Simulation summary

monoclinic Cu2CdGeSeTe3 [Cm] (-1.5% equibiaxial strain in (001)) was studied in MACE-MPA-0 (machine-learned potential), where its wavenumber of the lowest-lying optical phonon at the Brillouin zone centre (negative if imaginary) equals 44.98 cm⁻¹.
CdLuAsS [R3m] (on the lattice of CdInAsS) was studied in HSE06, where its wavenumber of the lowest-lying optical phonon at the Brillouin zone centre (negative if imaginary) equals 23.23 cm⁻¹.
Within HSE06, Ca(NH3)2Cl2 [Imma] is found to have a calculated direct band gap of 6.47 eV and a calculated band gap including spin-orbit coupling of 6.47 eV.
monoclinic C16H16N2 [Cc] was studied in r²SCAN+rVV10, where its average Bader charge of C equals 0.06 e, its average Bader charge of H equals 0.05 e and its average Bader charge of N equals -0.86 e.
Ca5Zn4Ga [P4/mmm] was studied in r²SCAN, where its cell parameter a equals 3.659 Å, its lattice parameter c equals 18.23 Å, its calculated density equals 3.618 g/cm³, its average nearest-neighbor distance equals 3.157 Å and its shortest interatomic distance d_min equals 3.148 Å.
Within MN15-L, monoclinic LaTe2 [C2/m] (-0.75% uniaxial strain parallel to [100]) is found to have a calculated minimum direct band gap of 1.194 eV.
Within BEEF-vdW, a (100)-oriented slab of HfAu4Ga (approximately 7 Å in thickness, {110}-oriented in the parent tetragonal frame, silver in place of the outermost gold) is found to have a vacuum work function of 4.74 eV.
Within r²SCAN, Rb2LiIrI6 [P-3m1] is found to have a mean atomic volume of 39.4 Å^3/atom.
monoclinic HfSe2S [P21/m] was studied in r²SCAN+rVV10, where its formation enthalpy equals -1.27 eV per atom.
orthorhombic Pt2FeCo [Imm2] was studied in GGA-PBEsol, where its cell parameter a equals 2.764 Å, its lattice parameter b equals 4.361 Å, its lattice parameter c equals 8.811 Å, its calculated density equals 15.79 g/cm³ and its average nearest-neighbor distance equals 2.459 Å.
Within SCAN+rVV10, rhombohedral Zr2ZnAl3 [R-3m] is found to have a mean atomic volume of 17.1 Å^3/atom.
N-type carriers in monoclinic Na2LiAlF6 [P21/c] was studied in HSE06 + SOC, where its highest power factor normalised by the relaxation time at 300 K equals 3.2 ×10¹⁰ W/(m K² s), its highest power factor normalised by the relaxation time at 600 K equals 9.0 ×10¹⁰ W/(m K² s) and its highest power factor normalised by the relaxation time at 900 K equals 16 ×10¹⁰ W/(m K² s).